Calculated properties

With r²SCAN, we obtain for CuO (P21/c) (on the lattice of AgO) a theoretical band gap of 0.00 eV. Calculations on Ga3Al2P2Sb3 (R3m) ([11-20]–[1-100] shear strain: +2.25%) with HISS yield a theoretical band gap of 0.85 eV. Calculations on Ba2SrBi2 (P-3m1) (T = 300 K) with r2SCAN+rVV10 yield a median MFP of heat-carrying phonons of 19 nm, a median velocity of the phonons responsible for heat conduction of 1.5 km/s and a median phonon lifetime (heat-carrying modes) of 12 ps. With r²SCAN, we obtain for ZnAl2O4 spinel an optical dielectric constant calculated with r2SCAN of 3.22. Calculations on the H interstitial in Ba2Si3O8 (P21) (growth conditions giving the lowest defect formation energy) with r2SCAN with HSE06 band edges yield a defect formation energy ΔH_D,q (q = +1, E_F = E_V) of -2.20 eV and a defect formation energy ΔH_D,q (q = -1, E_F = E_V) of 6.17 eV. With PBEsol, we obtain for Cr3Pt13 (Amm2) (remark: not the ground state) a DOS near E_F (about ±0.4 eV) of 1.138 states/eV per atom and a spin polarization ratio near the Fermi energy of 40.61 %. With GW (G₀W₀@r2SCAN), we obtain for Ba2CuF6 (I4/mmm) a QP weight at the VBM of 0.66 and a QP renormalization factor Z_CBM of 0.62. With HSE06, we obtain for a random solid solution of PbxSn1−xO (x = 0.75) (P4/nmm) a theoretical band gap of 1.24 eV.